Computed values

Formula, Symmetry, Case, Theory, Result
BaGdCuO2(BO3), P4bm, -, r²SCAN, density ρ 6.70 g/cm3; decomposition energy (negative if stable) -3 meV per atom; E_coh 6.07 eV per atom
monoclinic Na₂MgHfS₄, P2/m, -, r²SCAN, average partial charge on sodium by Bader partitioning 0.86 e; average partial charge on magnesium by Bader partitioning 1.71 e; average partial charge on hafnium by Bader partitioning 2.29 e; average partial charge on sulfur by Bader partitioning -1.43 e
cubic TmBe₁₃, Fm-3c, "(111) surface plane, terminated by half a layer of Be, with 3 Be and Tm beneath", r²SCAN, electron work function 4.36 eV
tetragonal CaLa₄Zn₅, P4/mmm, -, r²SCAN, NN Ca–Zn separation 3.22 Å; NN La–Zn separation 3.23 Å
cubic K₂MnVF₆, Fm-3m, -, r²SCAN+U, Vzz(K) 0.00 ×10²¹ V/m²; Vzz(Mn) 0.00 ×10²¹ V/m²; Vzz(V) 0.00 ×10²¹ V/m²; Vzz(F) 6.15 ×10²¹ V/m²; EFG asymmetry parameter η at the F site 0.00
NbSbO5, Cc, "temperature: 300, mass of: Sb, mass: 92.9", "Boltzmann equation in PET-MAD, on a structure that the potential relaxed and DFT didn't, with Sb's mass set to 92.9", "average κL at 300 K (MLIP, BTE, one element's mass modified) 12.08 W/(m K); largest principal value of the MLIP-BTE lattice thermal conductivity tensor at 300 K after mass substitution on one element 15.24 W/(m K); smallest eigenvalue of κ_lat (MLIP, phonon BTE, T = 300 K, one element's mass altered) 8.47 W/(m K); κ_lat anisotropy (max/min) at 300 K from the phonon BTE using an ML potential, with mass substitution on one element 1.80; isotopically pure κ_lat at 300 K (orientational average, phonon BTE, machine-learned force field, mass substitution on one element) 12.10 W/(m K); phonon ⟨Γ/ω⟩ at 300 K (MLIP, BTE, modified mass for one element) 1.40 %"
NaNbO3, R3c, electrons, r²SCAN with spin–orbit coupling, Seebeck coefficient S at T = 900 K and doping concentration 1e+18 cm⁻³ -805 uV/K; Seebeck coefficient S at T = 900 K and doping concentration 1e+19 cm⁻³ -607 uV/K; Seebeck coefficient S at T = 900 K and doping concentration 1e+20 cm⁻³ -410 uV/K; Seebeck coefficient S at T = 900 K and doping concentration 1e+21 cm⁻³ -220 uV/K
tetragonal NaBH₄, P4₂/nmc, holes, HSE06 with spin–orbit coupling, maximum PF/τ at 300 K 13 ×10¹⁰ W/(m K² s); maximum PF/τ at 600 K 34 ×10¹⁰ W/(m K² s); maximum PF/τ at 900 K 46 ×10¹⁰ W/(m K² s)